DFT results

Crystal & Symmetry & Theory & Result \\
\hline
Pt$_{2}$Pd$_{2}$GeSi$_{3}$ & Pm & PET-OMAD-S (machine-learned potential) & unit cell volume 120.4 Å³; number of atoms in the cell 8 \\
CoNi$_{2}$Si$_{6}$ (cobalt nickel silicide) & I4/mmm & GFN1-xTB (tight binding) & conventional cell volume (Z = 2) 259.4 Å³ \\